Computed values

| Compound | Symmetry | System | Method | Result |
|---|---|---|---|---|
| tetragonal ScNb2Si2 | P4/mbm | (201)-oriented surface | r²SCAN | work function 4.06 eV |
| orthorhombic Li2AgSiF8 | Cmmm | - | r²SCAN | field gradient Vzz (Li) -0.039 ×10²¹ V/m²; field gradient's asymmetry (Li) 0.17; quadrupole coupling size (Li) 0.038 MHz; highest NQR line (Li) 0.019 MHz; field gradient Vzz (Ag) 11.1 ×10²¹ V/m²; field gradient's asymmetry (Ag) 0.44 |
| trigonal Sr6Rh2Ag | P-31m | substitutional Pd impurity at the Rh site (PdRh), 16.7% Pd | HSE | density of states within about 0.4 eV of the Fermi level 0.493 states/eV per atom |
| orthorhombic ScMnGa | Imma | - | r²SCAN | interband ε2 (3 eV) 11; interband ε2 (5 eV) 11 |
| hexagonal Y3Mg3ZnGa2 | P-62m | - | r²SCAN | unscreened plasma energy of free electrons 2.82 eV; least unscreened plasma energy over polarisations 1.89 eV; lowest plasmon 12.89 eV; plasmonic quality −ε1/ε2 at 633 nm 0.08; sunlight absorbed by an opaque piece 39 %; daylight through a 10 nm film 18 % |
| TiS | P-6m2 | - | G0W0 from r2SCAN | lifetime of electrons at 2 eV by G0W0 5.44 fs; inelastic mean free path of electrons at 2 eV by G0W0 1.4 nm; inelastic mean free path of electrons at 5 eV by G0W0 0.6 nm; lifetime of holes at 2 eV by G0W0 3.6 fs; inelastic mean free path of holes at 2 eV by G0W0 1.5 nm |
| trigonal Ta3TeI4Br3 | P3m1 | - | r2SCAN+rVV10 | electron density of states mass 6.4 m_e; effective density of conduction states at 300 K 4e+20 per cm³; distance to the next conduction band 0.91 eV; hole mass 7.2 m_e; hole density of states mass 14 m_e; effective density of valence states at 300 K 1.3e+21 per cm³ |
| tetragonal AlN | P42/mnm | Al vacancy (VAl) | r2SCAN with HSE06 band edges | zero phonon line (electron capture at charge -2) 1.72 eV; relaxation energy (electron capture at charge -2) 0.68 eV; mean phonon energy (electron capture at charge -2) 84 meV; lower bound on the Huang Rhys factor (electron capture at charge -2) 8.1; classical barrier to nonradiative capture (electron capture at charge -2) 0.40 eV; emission peak if radiative (electron capture at charge -2) 1.04 eV |
| LiCaYBr6 | P-31c | Zr on Y's site, in the growth that favours it most | r2SCAN+rVV10 with HSE06 band edges | formation energy with Fermi level in mid gap 0.16 eV |
| monoclinic TlZrF5 | P21/c | electrons in the conduction band | r2SCAN+SOC | Seebeck coefficient at 300 K (doping 1e+18 per cm³) -605 μV/K; Seebeck coefficient at 300 K (doping 1e+19 per cm³) -408 μV/K; Seebeck coefficient at 300 K (doping 1e+20 per cm³) -217 μV/K; Seebeck coefficient at 300 K (doping 1e+21 per cm³) -75 μV/K |
| molybdenum disilicide deposited on 6H-SiC(000-1) | - | - | r²SCAN | interface energy 2.50 J/m² |
| GdNi4In | F-43m | - | PBEsol+DMFT | largest lasting moment of a d shell in the paramagnet 0.088 μB; largest instantaneous moment of a d shell 1.015 μB; mass enhancement of the quasiparticles 1.492 |